DFT results

Calculations on HfTa (R-3m, no. 166) with DFT-LDA yield a unit cell volume (hexagonal axes) of 113.9 Å³ and a number of atoms in the cell of 6.
Calculations on SrGa2As2 (P21/c, no. 14) with r2SCAN+rVV10 yield a unit cell volume of 477.8 Å³ and a number of formula units Z of 4.